Computed values

Q: What does r2SCAN+rVV10 give for BaAgAmS3 (C2/m)?
A: The ⟨q_Bader⟩(Ag) is 0.39 e, the ⟨q_Bader⟩(Ba) is 1.46 e, the ⟨q_Bader⟩(Am) is 1.72 e and the ⟨q_Bader⟩(S) is -1.19 e.

Q: What does DFT-r2SCAN give for Ca6Sn2Ge (P-62m)?
A: The ⟨q_Bader⟩(Ca) is 1.32 e, the ⟨q_Bader⟩(Sn) is -2.60 e and the ⟨q_Bader⟩(Ge) is -2.69 e.